First-principles data

We ran r2SCAN+rVV10 on trigonal Ba2CaS3 (space group P-3m1) and found that its VB1–VB2 splitting is 0.03 eV.

We ran r²SCAN on orthorhombic KZrSnF7 (space group Pmna) and found that its VB1–VB2 splitting is 0.00 eV.

We ran r2SCAN+rVV10 on tetragonal Cs2K2OCl2 (space group I4/mmm) and found that its VB1–VB2 splitting is 0.00 eV.

When tetragonal In2S3 (indium sulfide) (space group I41md) is calculated with r2SCAN+rVV10, the VB1–VB2 splitting is 0.00 eV.